Computed values

Within r²SCAN, SrNi₄In [F4̄3m] (remark: metallic, and in good metals electrons carry most of the heat) is found to have a bulk-to-shear modulus ratio of 2.76, a longitudinal elastic wave velocity (v_l) of 4.57 km s⁻¹, a shear sound velocity of 2.26 km s⁻¹, a v_m of 2.54 km s⁻¹, a Debye characteristic temperature of 306 K and a κ_min of 0.83 W/(m K).
Within r2SCAN+U, AgCoRhF₆ [P312] is found to have a bulk-to-shear modulus ratio of 3.38, a longitudinal elastic wave velocity (v_l) of 3.96 km s⁻¹, a shear sound velocity of 1.83 km s⁻¹, a v_m of 2.06 km s⁻¹, a Debye characteristic temperature of 254 K and a κ_min of 0.73 W/(m K).
Within r²SCAN, MnFeN₂ [R3m] (remark: metallic, and in good metals electrons carry most of the heat) is found to have a bulk-to-shear modulus ratio of 2.85, a longitudinal elastic wave velocity (v_l) of 6.59 km s⁻¹, a shear sound velocity of 3.23 km s⁻¹, a v_m of 3.62 km s⁻¹, a Debye characteristic temperature of 488 K and a κ_min of 1.5 W/(m K).
Within r2SCAN+rVV10, Ba₂ZnBi₂ [Ibam] is found to have a bulk-to-shear modulus ratio of 1.85, a longitudinal elastic wave velocity (v_l) of 2.90 km s⁻¹, a shear sound velocity of 1.62 km s⁻¹, a v_m of 1.80 km s⁻¹, a Debye characteristic temperature of 161 K and a κ_min of 0.31 W/(m K).